With r²SCAN, we obtain for Tb3NS3 [Pnma] an entropy of lattice vibrations at 50 K of 23.1 J/(mol K), an entropy of lattice vibrations at 100 K of 70.0 J/(mol K), an entropy of lattice vibrations at 200 K of 152.6 J/(mol K), an entropy of lattice vibrations at 298 K of 211.4 J/(mol K), an entropy of lattice vibrations at 600 K of 326.2 J/(mol K) and an entropy of lattice vibrations at 1000 K of 413.7 J/(mol K).
Calculations on Ni(C2H8N2)(C2O4) [C2/m] with r2SCAN+rVV10 yield an entropy of lattice vibrations at 50 K of 15 J/(mol K), an entropy of lattice vibrations at 100 K of 53 J/(mol K), an entropy of lattice vibrations at 200 K of 131 J/(mol K), an entropy of lattice vibrations at 298 K of 200 J/(mol K), an entropy of lattice vibrations at 600 K of 370 J/(mol K) and an entropy of lattice vibrations at 1000 K of 542 J/(mol K).
With r²SCAN, we obtain for tetragonal NbRhO₄ [I4₁md] an entropy of lattice vibrations at 50 K of 4.8 J/(mol K), an entropy of lattice vibrations at 100 K of 21.0 J/(mol K), an entropy of lattice vibrations at 200 K of 63.0 J/(mol K), an entropy of lattice vibrations at 298 K of 102.0 J/(mol K), an entropy of lattice vibrations at 600 K of 189.6 J/(mol K) and an entropy of lattice vibrations at 1000 K of 261.6 J/(mol K).
Calculations on Cu2CdGeSe2S2 [C2] with r²SCAN yield an entropy of lattice vibrations at 50 K of 40.8 J/(mol K), an entropy of lattice vibrations at 100 K of 107.2 J/(mol K), an entropy of lattice vibrations at 200 K of 211.2 J/(mol K), an entropy of lattice vibrations at 298 K of 283.2 J/(mol K), an entropy of lattice vibrations at 600 K of 417.6 J/(mol K) and an entropy of lattice vibrations at 1000 K of 518.4 J/(mol K).
With r²SCAN, we obtain for monoclinic AlBiS₂ [C2/c] an entropy of lattice vibrations at 50 K of 20.4 J/(mol K), an entropy of lattice vibrations at 100 K of 46.4 J/(mol K), an entropy of lattice vibrations at 200 K of 92.4 J/(mol K), an entropy of lattice vibrations at 298 K of 126.4 J/(mol K), an entropy of lattice vibrations at 600 K of 192.0 J/(mol K) and an entropy of lattice vibrations at 1000 K of 242.4 J/(mol K).
Calculations on hexagonal K₂Mn₃V₂O₁₁C [P6₃/m] with r2SCAN+U yield an entropy of lattice vibrations at 50 K of 27 J/(mol K), an entropy of lattice vibrations at 100 K of 108 J/(mol K), an entropy of lattice vibrations at 200 K of 272 J/(mol K), an entropy of lattice vibrations at 298 K of 401 J/(mol K), an entropy of lattice vibrations at 600 K of 676 J/(mol K) and an entropy of lattice vibrations at 1000 K of 902 J/(mol K).
With r²SCAN, we obtain for hexagonal GaMnGd₃S₇ [P6₃] an entropy of lattice vibrations at 50 K of 41 J/(mol K), an entropy of lattice vibrations at 100 K of 125 J/(mol K), an entropy of lattice vibrations at 200 K of 274 J/(mol K), an entropy of lattice vibrations at 298 K of 378 J/(mol K), an entropy of lattice vibrations at 600 K of 578 J/(mol K) and an entropy of lattice vibrations at 1000 K of 730 J/(mol K).
Calculations on trigonal Ag₂CaS₂ [P-3m1] with r²SCAN yield an entropy of lattice vibrations at 50 K of 32.5 J/(mol K), an entropy of lattice vibrations at 100 K of 79.0 J/(mol K), an entropy of lattice vibrations at 200 K of 148.0 J/(mol K), an entropy of lattice vibrations at 298 K of 194.0 J/(mol K), an entropy of lattice vibrations at 600 K of 279.0 J/(mol K) and an entropy of lattice vibrations at 1000 K of 342.0 J/(mol K).
With r²SCAN, we obtain for wurtzite-stannite ZnCu₂SiS₄ an entropy of lattice vibrations at 50 K of 22.4 J/(mol K), an entropy of lattice vibrations at 100 K of 69.6 J/(mol K), an entropy of lattice vibrations at 200 K of 156.8 J/(mol K), an entropy of lattice vibrations at 298 K of 222.4 J/(mol K), an entropy of lattice vibrations at 600 K of 352.0 J/(mol K) and an entropy of lattice vibrations at 1000 K of 452.0 J/(mol K).
With r²SCAN, we obtain for rhombohedral RbIO₃ [R3m] an entropy of lattice vibrations at 50 K of 28.0 J/(mol K), an entropy of lattice vibrations at 100 K of 67.5 J/(mol K), an entropy of lattice vibrations at 200 K of 123.0 J/(mol K), an entropy of lattice vibrations at 298 K of 162.0 J/(mol K), an entropy of lattice vibrations at 600 K of 239.5 J/(mol K) and an entropy of lattice vibrations at 1000 K of 300.5 J/(mol K).
Calculations on orthorhombic MoMnTeO₆ [P2₁2₁2] with r2SCAN+U+rVV10 yield an entropy of lattice vibrations at 50 K of 17.1 J/(mol K), an entropy of lattice vibrations at 100 K of 56.7 J/(mol K), an entropy of lattice vibrations at 200 K of 135.0 J/(mol K), an entropy of lattice vibrations at 298 K of 198.0 J/(mol K), an entropy of lattice vibrations at 600 K of 332.1 J/(mol K) and an entropy of lattice vibrations at 1000 K of 440.1 J/(mol K).
With r²SCAN, we obtain for tetragonal BeZnO₂ [I-42d] an entropy of lattice vibrations at 50 K of 2.4 J/(mol K), an entropy of lattice vibrations at 100 K of 11.6 J/(mol K), an entropy of lattice vibrations at 200 K of 33.6 J/(mol K), an entropy of lattice vibrations at 298 K of 56.4 J/(mol K), an entropy of lattice vibrations at 600 K of 111.2 J/(mol K) and an entropy of lattice vibrations at 1000 K of 158.4 J/(mol K).
Calculations on tetragonal ZnPd₅Se [P4/mmm] with r²SCAN yield an entropy of lattice vibrations at 50 K of 31.5 J/(mol K), an entropy of lattice vibrations at 100 K of 98.0 J/(mol K), an entropy of lattice vibrations at 200 K of 198.8 J/(mol K), an entropy of lattice vibrations at 298 K of 264.6 J/(mol K), an entropy of lattice vibrations at 600 K of 384.3 J/(mol K) and an entropy of lattice vibrations at 1000 K of 472.5 J/(mol K).
Calculations on tetragonal Pt₂La₂O₅ [P4₂/m] with r²SCAN yield an entropy of lattice vibrations at 50 K of 18.9 J/(mol K), an entropy of lattice vibrations at 100 K of 62.1 J/(mol K), an entropy of lattice vibrations at 200 K of 144.0 J/(mol K), an entropy of lattice vibrations at 298 K of 210.6 J/(mol K), an entropy of lattice vibrations at 600 K of 350.1 J/(mol K) and an entropy of lattice vibrations at 1000 K of 460.8 J/(mol K).
Calculations on FeIn2PuO8 [Cmmm] with r2SCAN+U yield an entropy of lattice vibrations at 50 K of 18 J/(mol K), an entropy of lattice vibrations at 100 K of 66 J/(mol K), an entropy of lattice vibrations at 200 K of 169 J/(mol K), an entropy of lattice vibrations at 298 K of 256 J/(mol K), an entropy of lattice vibrations at 600 K of 439 J/(mol K) and an entropy of lattice vibrations at 1000 K of 586 J/(mol K).
Calculations on PbIBr [Pnma] with r2SCAN+rVV10 yield an entropy of lattice vibrations at 50 K of 41.1 J/(mol K), an entropy of lattice vibrations at 100 K of 83.1 J/(mol K), an entropy of lattice vibrations at 200 K of 132.0 J/(mol K), an entropy of lattice vibrations at 298 K of 161.1 J/(mol K), an entropy of lattice vibrations at 600 K of 213.3 J/(mol K) and an entropy of lattice vibrations at 1000 K of 251.4 J/(mol K).
Calculations on monoclinic Bi₂O₆C₄ [C2/m] with r2SCAN+rVV10 yield an entropy of lattice vibrations at 50 K of 32 J/(mol K), an entropy of lattice vibrations at 100 K of 86 J/(mol K), an entropy of lattice vibrations at 200 K of 175 J/(mol K), an entropy of lattice vibrations at 298 K of 245 J/(mol K), an entropy of lattice vibrations at 600 K of 400 J/(mol K) and an entropy of lattice vibrations at 1000 K of 534 J/(mol K).
With r²SCAN, we obtain for monoclinic ZnGeO₃ [C2/c] an entropy of lattice vibrations at 50 K of 6.0 J/(mol K), an entropy of lattice vibrations at 100 K of 24.0 J/(mol K), an entropy of lattice vibrations at 200 K of 63.5 J/(mol K), an entropy of lattice vibrations at 298 K of 97.0 J/(mol K), an entropy of lattice vibrations at 600 K of 170.5 J/(mol K) and an entropy of lattice vibrations at 1000 K of 230.5 J/(mol K).
Calculations on orthorhombic GaLaOS₂ [Pca2₁] with r²SCAN yield an entropy of lattice vibrations at 50 K of 12.5 J/(mol K), an entropy of lattice vibrations at 100 K of 42.0 J/(mol K), an entropy of lattice vibrations at 200 K of 97.5 J/(mol K), an entropy of lattice vibrations at 298 K of 139.0 J/(mol K), an entropy of lattice vibrations at 600 K of 220.0 J/(mol K) and an entropy of lattice vibrations at 1000 K of 282.5 J/(mol K).
Calculations on orthorhombic BPS₄ [I222] with r2SCAN+rVV10 yield an entropy of lattice vibrations at 50 K of 18.0 J/(mol K), an entropy of lattice vibrations at 100 K of 46.2 J/(mol K), an entropy of lattice vibrations at 200 K of 97.2 J/(mol K), an entropy of lattice vibrations at 298 K of 138.6 J/(mol K), an entropy of lattice vibrations at 600 K of 228.6 J/(mol K) and an entropy of lattice vibrations at 1000 K of 301.2 J/(mol K).
Calculations on tetragonal TaTi₄C₅ [I4/m] with r²SCAN yield an entropy of lattice vibrations at 50 K of 3 J/(mol K), an entropy of lattice vibrations at 100 K of 22 J/(mol K), an entropy of lattice vibrations at 200 K of 80 J/(mol K), an entropy of lattice vibrations at 298 K of 140 J/(mol K), an entropy of lattice vibrations at 600 K of 281 J/(mol K) and an entropy of lattice vibrations at 1000 K of 401 J/(mol K).
Calculations on Ba4SrO5 [I4/m] with r²SCAN yield an entropy of lattice vibrations at 50 K of 42 J/(mol K), an entropy of lattice vibrations at 100 K of 125 J/(mol K), an entropy of lattice vibrations at 200 K of 257 J/(mol K), an entropy of lattice vibrations at 298 K of 347 J/(mol K), an entropy of lattice vibrations at 600 K of 515 J/(mol K) and an entropy of lattice vibrations at 1000 K of 641 J/(mol K).
Calculations on tetragonal ZnNdSbO [P4/nmm] with r²SCAN yield an entropy of lattice vibrations at 50 K of 20.4 J/(mol K), an entropy of lattice vibrations at 100 K of 54.0 J/(mol K), an entropy of lattice vibrations at 200 K of 104.8 J/(mol K), an entropy of lattice vibrations at 298 K of 140.0 J/(mol K), an entropy of lattice vibrations at 600 K of 206.4 J/(mol K) and an entropy of lattice vibrations at 1000 K of 256.8 J/(mol K).
Calculations on monoclinic SiSe₂O₆ [P2₁/c] with r²SCAN yield an entropy of lattice vibrations at 50 K of 9.0 J/(mol K), an entropy of lattice vibrations at 100 K of 32.4 J/(mol K), an entropy of lattice vibrations at 200 K of 88.2 J/(mol K), an entropy of lattice vibrations at 298 K of 141.3 J/(mol K), an entropy of lattice vibrations at 600 K of 266.4 J/(mol K) and an entropy of lattice vibrations at 1000 K of 372.6 J/(mol K).